{"formula": "Ge2S3Se", "sg": "P3m1", "xc": "PBE+D3(BJ)", "volume of the unit cell [Å³]": 120.2, "number of formula units Z": 1, "volume per atom [Å³]": 20.04}
{"formula": "Si₃C", "sg": "R3m, No. 160", "xc": "PET-OMat-S (machine-learned potential)", "unit cell volume (hexagonal axes, Z = 3) [Å³]": 178.3}
{"formula": "CuBe6AlSe8", "sg": "F-43m", "xc": "DFT-HSE06", "unit cell volume (64 atoms) [Å³]": 1174}
{"formula": "GeSc₂Te₃S", "sg": "Imm2, No. 44", "xc": "MACE-MPA-0 (machine-learned potential)", "unit-cell volume (14 atoms) [Å³]": 389.6, "volume per atom [Å³]": 27.83}
{"formula": "Y5AsSb4", "sg": "I4/mmm", "xc": "DFT-PBEsol", "unit cell volume (20 atoms) [Å³]": 553.9}
{"formula": "NbNaTe₂", "sg": "P6₃/mmc, No. 194", "xc": "DFT-r2SCAN", "unit cell volume (Z = 2) [Å³]": 203.9}
{"formula": "Pt₃Zr₃GeSi₂", "sg": "Imm2, No. 44", "xc": "PET-OMat-S (machine-learned potential)", "volume of the conventional unit cell [Å³]": 349.0, "number of formula units Z": 2}
{"formula": "hcp Ag", "xc": "r²SCAN+D3(BJ)", "unit cell volume [Å³]": 33.91, "number of atoms in the cell": 2, "volume per atom [Å³]": 16.95}